Simulation summary

Compound; Symmetry; Method; Result
Cd3Hg2SeTe4; R3m; SevenNet-0 (machine-learned potential); unit-cell volume (hexagonal axes, 30 atoms) 1061 Å³
GaBiTe2; R-3m; MACE-MPA-0 (machine-learned potential); "unit-cell volume (hexagonal axes) 385.9 Å³; number of atoms in the cell 12"
Zr4Ta4TeSe3; I4mm; r2SCAN+rVV10+SOC; "unit-cell volume 504.1 Å³; number of formula units Z 2; volume per atom 21.01 Å³"
Ba23HfN8F24; Cm; r2SCANh; "unit-cell volume (Z = 2) 2530 Å³; volume per atom 22.59 Å³"
palladinite (PdO); -; DFT-LDA; "unit-cell volume 47.77 Å³; number of atoms in the cell 4; volume per atom 11.94 Å³"
CeCu2Si2; I4/mmm; PET-OMat-S (machine-learned potential); "unit-cell volume 163.3 Å³; number of atoms in the cell 10"
Pb7S5Se2; C2/m; r2SCAN meta-GGA; "unit-cell volume 768.4 Å³; number of atoms in the cell 28"
SrCaPd2Zn; Imm2; r2SCAN meta-GGA; unit-cell volume (10 atoms) 226.1 Å³